Within CHGNet 0.3.0 (machine-learned potential), TiTaO4 (space group I-4m2) is found to have a unit cell volume of 150.3 Å³ and a number of atoms in the cell of 12. intermetallic Ta₃Ru (space group Cmcm) was studied in HSE06, where its cell volume (Z = 4) equals 266.5 Å³. ordered Al₀.₂₅In₀.₅Ga₀.₂₅Te₀.₂₅Se₀.₇₅ (space group Cm) was studied in PET-OMAD-S+D3(BJ) (machine-learned potential), where its unit cell volume equals 423.2 Å³, its number of atoms in the cell equals 16 and its volume per atom equals 26.45 Å³. Within PBEsol, LiGaGe (space group P63mc) is found to have a volume of the unit cell of 101.5 Å³, a number of formula units Z of 2 and a volume per atom of 16.91 Å³. Within SevenNet-l3i5 (machine-learned potential), the iridium platinum oxide IrPtO₄ (space group Cmmm) is found to have a unit cell volume (12 atoms) of 136.6 Å³. Within rVV10, ordered WSe₀.₇₅S₀.₂₅Te (space group Cm) is found to have a conventional cell volume of 579.6 Å³, a number of atoms in the cell of 24 and a volume per atom of 24.15 Å³. intermetallic YAuCuIn (space group Imm2) was studied in PBEsol, where its volume of the conventional unit cell (8 atoms) equals 152.5 Å³. elpasolite Cl₆Cs₂LuNa was studied in PBE, where its volume of the unit cell equals 1268 Å³, its number of formula units Z equals 4 and its volume per atom equals 31.69 Å³. Within LDA, HfWCN (space group P3m1) is found to have a cell volume V of 43.27 Å³ and a number of formula units Z of 1. the tungsten niobium oxide WNbO₄ (space group P6̄m2) was studied in PBE+D3(BJ), where its volume of the conventional unit cell equals 71.40 Å³ and its number of atoms in the cell equals 6. Within MEAM (force field), A15 Fe (space group Pm-3n) is found to have a unit cell volume (8 atoms) of 95.67 Å³. ordered Li₃Mg₀.₅Cd₁.₅SbO₆ (space group P2) was studied in r2SCAN, where its unit cell volume (24 atoms) equals 252.5 Å³. rhodochrosite (manganous carbonate) was studied in optB86b-vdW, where its conventional cell volume (hexagonal axes, 30 atoms) equals 305.4 Å³. Within MS2, intermetallic RuRhGa₂ (space group Fm3̄m) is found to have a volume of the conventional unit cell of 214.5 Å³ and a number of formula units Z of 4. Within PBEsol, the zirconium nitride Zr₂N (space group P4₂/mnm) is found to have a cell volume (Z = 2) of 94.48 Å³. Within r2SCAN, orthorhombic SiS2 (space group Ibam) is found to have a cell volume V of 318.6 Å³ and a number of formula units Z of 4.